[r2SCAN meta-GGA] MgFeCo intermetallic [Imma, no. 74], (121)-oriented surface: surface energy = 1.8 J/m2